Simulation summary

Crystal	Symmetry	Theory	Result
Sc5CoPd4	#123	r²SCAN + spin-orbit coupling	m_orb(Co) for M ∥ c 0.044 Bohr magnetons; orbital moment per Co atom (M ∥ a) 0.047 Bohr magnetons
Na2CrHf2S6	#12	r²SCAN + spin-orbit coupling	Hf orbital moment for magnetization along the b axis -0.001 Bohr magnetons
NbMnIr6	P-6m2	r²SCAN + spin-orbit coupling	orbital magnetic moment of manganese with spins along [120] 0.074 Bohr magnetons; orbital moment per Mn atom (M ∥ a) 0.071 Bohr magnetons
Ti2CoNiPt2Al2	#115	r²SCAN + spin-orbit coupling	orbital moment per Ti atom (M ∥ a) 0.008 Bohr magnetons
Y2Fe3Ir2B4	Fmmm	r²SCAN + spin-orbit coupling	orbital moment per Ir atom (M ∥ a) 0.009 Bohr magnetons
Ti2CrIn	#123	r²SCAN + spin-orbit coupling	orbital moment per Ti atom (M ∥ a) -0.009 Bohr magnetons
Ra2MnNbO6	#139	r²SCAN + spin-orbit coupling	m_orb(Mn) for M ∥ c -0.025 Bohr magnetons; orbital magnetic moment of manganese with spins along [1 −1 0] -0.003 Bohr magnetons
Sc2Co3Pd	#194	r²SCAN + spin-orbit coupling	m_orb(Co) for M ∥ c 0.062 Bohr magnetons; m_orb(Pd) for M ∥ c 0.005 Bohr magnetons; orbital moment per Co atom (M ∥ a) 0.060 Bohr magnetons
FeRh5Ir2	#139	r²SCAN + spin-orbit coupling	orbital contribution to the Ir magnetic moment with spins oriented along [0 1 −0.05] 0.002 Bohr magnetons
TaV2Co5	I4/mmm	r²SCAN + spin-orbit coupling	m_orb(V) for M ∥ c -0.007 Bohr magnetons; orbital moment per V atom (M ∥ a) 0.000 Bohr magnetons
Zr2Fe3Ni4	#12	r²SCAN + spin-orbit coupling	Ni orbital moment for magnetization along the b axis 0.039 Bohr magnetons
ScFeNiP2	I-4m2	r²SCAN + spin-orbit coupling	m_orb(Ni) for M ∥ c 0.009 Bohr magnetons; orbital moment per Ni atom (M ∥ a) 0.002 Bohr magnetons
Na3LaMn3O3(AsO4)3	P63/m	r²SCAN + spin-orbit coupling	orbital moment per Mn atom (M ∥ a) -0.012 Bohr magnetons
ScZr3Fe8	#160	r²SCAN + spin-orbit coupling	m_orb(Sc) for M ∥ c -0.003 Bohr magnetons; orbital moment per Sc atom (M ∥ a) -0.002 Bohr magnetons
Cr2Ni6Ir	#69	r²SCAN + spin-orbit coupling	Cr orbital moment for magnetization along the b axis 0.028 Bohr magnetons
Cr2GaC	#194	r²SCAN + spin-orbit coupling	orbital moment per Cr atom (M ∥ a) -0.013 Bohr magnetons
Ti4V2Ga3	C2/m	r²SCAN + spin-orbit coupling	V orbital moment for magnetization along the b axis -0.020 Bohr magnetons
CrFe14Zn	Cmmm	r²SCAN + spin-orbit coupling	m_orb(Cr) for M ∥ c -0.022 Bohr magnetons
Sc2MnIr3	#194	r²SCAN + spin-orbit coupling	m_orb(Sc) for M ∥ c -0.004 Bohr magnetons; orbital magnetic moment of manganese with spins along [120] 0.085 Bohr magnetons
TiNi4Pt	#216	r²SCAN + spin-orbit coupling	orbital moment per Ti atom (M ∥ a) -0.006 Bohr magnetons; orbital moment per Ni atom (M ∥ a) 0.014 Bohr magnetons; orbital moment per Pt atom (M ∥ a) 0.056 Bohr magnetons
Fe3Ni	#225	r²SCAN + spin-orbit coupling	orbital moment per Ni atom (M ∥ a) 0.065 Bohr magnetons
TiCrFeAl	#216	r²SCAN + spin-orbit coupling	orbital moment per Ti atom (M ∥ a) -0.005 Bohr magnetons; orbital moment per Cr atom (M ∥ a) -0.007 Bohr magnetons
NbMn3B2	#191	r²SCAN + spin-orbit coupling	m_orb(Nb) for M ∥ c -0.010 Bohr magnetons
FeNi	#12	r²SCAN + spin-orbit coupling	Ni orbital moment for magnetization along the b axis 0.047 Bohr magnetons